According to HSE06 hybrid DFT, ZnMgPtSb (F$\bar{4}$3m) has a mean density of states in a window of roughly ±0.2 eV centred on E$_{F}$ of 0.443 states/eV per atom and a ⟨v$_{F}$⟩ of 8.388 10⁵ m/s. According to GGA-PBEsol, SnAsO$_{4}$ (I$\bar{4}$m2) has a mean density of states in a window of roughly ±0.2 eV centred on E$_{F}$ of 0.150 states/eV per atom. According to optB88-vdW, V4InAlC2 (P-6m2) has a mean density of states in a window of roughly ±0.2 eV centred on E$_{F}$ of 0.645 states/eV per atom. According to GGA-PBEsol, Ni$_{2}$CuZn (Fm$\bar{3}$m) has a mean density of states in a window of roughly ±0.2 eV centred on E$_{F}$ of 0.285 states/eV per atom and a ⟨v$_{F}$⟩ of 5.931 10⁵ m/s. At the SCAN level, TaB$_{3}$ (R$\bar{3}$m) shows a mean density of states in a window of roughly ±0.2 eV centred on E$_{F}$ of 0.079 states/eV per atom. According to rMS-RPBEl, C40 NbSi2 (P6222) has a mean density of states in a window of roughly ±0.2 eV centred on E$_{F}$ of 0.380 states/eV per atom. According to GGA-PBEsol, Sb$_{3}$Te$_{2}$ (R$\bar{3}$m) has a mean density of states in a window of roughly ±0.2 eV centred on E$_{F}$ of 0.607 states/eV per atom, a C11 of 61.31 GPa, a C12 of 40.89 GPa, a C13 of 40.95 GPa, a C33 of 60.53 GPa and a C44 of -7.28 GPa. According to r2SCAN meta-GGA, Cu$_{3}$AsTe$_{4}$ (I$\bar{4}$2m) (uniaxial strain ∥ [100]: +2%) has a mean density of states in a window of roughly ±0.2 eV centred on E$_{F}$ of 0.329 states/eV per atom, an energy difference ΔE with respect to the unstrained lattice of 1.476 meV per atom and a uniaxial stress (tension positive) of 0.869 GPa. At the r2SCAN meta-GGA level, HfPt$_{2}$Au (I4/mmm) (biaxially strained by +1% in the (001) plane) shows a mean density of states in a window of roughly ±0.2 eV centred on E$_{F}$ of 0.273 states/eV per atom, a ⟨v$_{F}$⟩ of 7.194 10⁵ m/s, an energy difference ΔE with respect to the unstrained lattice of 2.795 meV per atom and a mean biaxial stress (tension positive) of 2.733 GPa. According to HSE06 hybrid DFT, In$_{5}$NAs$_{3}$Sb (R3m) (external pressure of 2 GPa) has a mean density of states in a window of roughly ±0.2 eV centred on E$_{F}$ of 0.071 states/eV per atom. At the r2SCAN meta-GGA level, ordered Hf$_{0.8}$Zr$_{0.2}$Ag (P4/mmm) (remark: doubtful) shows a mean density of states in a window of roughly ±0.2 eV centred on E$_{F}$ of 0.963 states/eV per atom. At the DFT-LDA level, 2H-vanadium(IV) sulfide shows a mean density of states in a window of roughly ±0.2 eV centred on E$_{F}$ of 0.966 states/eV per atom, a largest local magnetic moment (spin contribution) of 0.000 μB and a spin polarisation in the vicinity of the Fermi level of -14.34 %. At the r2SCAN+rVV10 level, PdInSn (Ima2) shows a mean density of states in a window of roughly ±0.2 eV centred on E$_{F}$ of 0.328 states/eV per atom. At the GGA-PBEsol level, Cu$_{4}$Si (I4/m) (uniaxially strained by +2.25% along [001], zero transverse strain) shows a mean density of states in a window of roughly ±0.2 eV centred on E$_{F}$ of 0.267 states/eV per atom, an energy difference ΔE with respect to the unstrained lattice of 3.785 meV per atom and a uniaxial stress (tension positive) of 4.562 GPa. According to r2SCAN+rVV10, orthorhombic TiPd martensite has a mean density of states in a window of roughly ±0.2 eV centred on E$_{F}$ of 1.045 states/eV per atom and a ⟨v$_{F}$⟩ of 3.225 10⁵ m/s. According to rev-vdW-DF2, ordered PbGe$_{0.25}$Sn$_{0.75}$ (Cmm2) has a mean density of states in a window of roughly ±0.2 eV centred on E$_{F}$ of 0.213 states/eV per atom. According to r2SCAN meta-GGA, Ti$_{2}$TaCu$_{3}$ (Pmmm) (constrained to the Ti$_{2}$TaAl$_{3}$ lattice) has a mean density of states in a window of roughly ±0.2 eV centred on E$_{F}$ of 1.188 states/eV per atom and a ρ × λ (directional average) of 6.878 10⁻¹⁶ Ω m². According to r2SCAN meta-GGA, Ag2ZnIn (I4/mmm) has a mean density of states in a window of roughly ±0.2 eV centred on E$_{F}$ of 0.268 states/eV per atom and a ⟨v$_{F}$⟩ of 11.60 10⁵ m/s. At the r2SCAN meta-GGA level, Ni$_{2}$CuIn$_{3}$ (Cmmm) shows a mean density of states in a window of roughly ±0.2 eV centred on E$_{F}$ of 0.423 states/eV per atom, an unscreened plasma energy averaged over polarisation directions of 5.575 eV and a ρ × λ (directional average) of 11.93 10⁻¹⁶ Ω m². At the GGA-PBEsol level, SrRhCoP2 (I-4m2) shows a mean density of states in a window of roughly ±0.2 eV centred on E$_{F}$ of 0.745 states/eV per atom, a G$_{H}$ of 46.32 GPa, an E$_{VRH}$ of 119.5 GPa, a C11 of 189.0 GPa, a C12 of 67.96 GPa and a C13 of 68.19 GPa. At the DFT-LDA level, MoSi2-type AlAu$_{2}$ shows a mean density of states in a window of roughly ±0.2 eV centred on E$_{F}$ of 0.233 states/eV per atom and a ⟨v$_{F}$⟩ of 11.60 10⁵ m/s. At the r2SCAN meta-GGA level, VNbWC3 (I4mm) (+0.5% uniaxial strain along [100]) shows a mean density of states in a window of roughly ±0.2 eV centred on E$_{F}$ of 0.459 states/eV per atom, an energy difference ΔE with respect to the unstrained lattice of 0.380 meV per atom and a uniaxial stress (tension positive) of 2.362 GPa. According to HISS, Ba$_{2}$Pt$_{3}$Ga (Pmm2) has a mean density of states in a window of roughly ±0.2 eV centred on E$_{F}$ of 0.343 states/eV per atom. According to GGA-PBEsol, MnCo4Al2In (Pmmm) has a mean density of states in a window of roughly ±0.2 eV centred on E$_{F}$ of 0.556 states/eV per atom, a spin polarisation in the vicinity of the Fermi level of 49.56 % and a largest local magnetic moment (spin contribution) of 2.690 μB. According to GGA-PBEsol, HoMg$_{2}$ (Fd$\bar{3}$m) has a mean density of states in a window of roughly ±0.2 eV centred on E$_{F}$ of 6.354 states/eV per atom, a spin polarisation in the vicinity of the Fermi level of -88.88 % and a largest local magnetic moment (spin contribution) of 3.441 μB. According to MS-PBEl, ordered YGa$_{1.5}$Al$_{1.5}$ (Pmmm) has a mean density of states in a window of roughly ±0.2 eV centred on E$_{F}$ of 0.390 states/eV per atom. According to DFT-LDA, ScPt$_{2}$Pb (Fm$\bar{3}$m) has a mean density of states in a window of roughly ±0.2 eV centred on E$_{F}$ of 0.510 states/eV per atom, a ⟨v$_{F}$⟩ of 6.819 10⁵ m/s, a C11 of 140.6 GPa, a C12 of 153.3 GPa and a C44 of 43.06 GPa. At the r2SCAN meta-GGA level, a La$_{5}$As$_{4}$Bi(11$\bar{2}$0) slab (R$\bar{3}$m) (6.5-Å-thick slab) shows a mean density of states in a window of roughly ±0.2 eV centred on E$_{F}$ of 0.494 states/eV per atom. According to GGA-PBEsol, ZrTa$_{2}$Ga$_{4}$ (I4/mmm) has a mean density of states in a window of roughly ±0.2 eV centred on E$_{F}$ of 0.246 states/eV per atom, a G$_{H}$ of 91.06 GPa, an E$_{VRH}$ of 227.9 GPa, a C11 of 251.6 GPa, a C12 of 125.8 GPa and a C13 of 84.08 GPa. At the r2SCAN meta-GGA level, Ti2TaVN2 (P4mm) (-1% biaxial strain in the (100) plane) shows a mean density of states in a window of roughly ±0.2 eV centred on E$_{F}$ of 0.451 states/eV per atom, an energy difference ΔE with respect to the unstrained lattice of 3.110 meV per atom and a mean biaxial stress (tension positive) of -4.208 GPa. According to r2SCAN+D3(BJ), 1T-titanium(IV) telluride (P$\bar{3}$m1) (+1.5% shear deformation between [1$\bar{1}$00] and [11$\bar{2}$0]) has a mean density of states in a window of roughly ±0.2 eV centred on E$_{F}$ of 0.426 states/eV per atom, a ⟨v$_{F}$⟩ of 4.000 10⁵ m/s, an energy difference ΔE with respect to the unstrained lattice of 0.568 meV per atom and a tangential stress of 0.462 GPa. According to r2SCAN+D3(BJ)+SOC, the (100) surface of Ti3AuAl2 (Cmmm) (7.8 Å film) has a mean density of states in a window of roughly ±0.2 eV centred on E$_{F}$ of 1.033 states/eV per atom.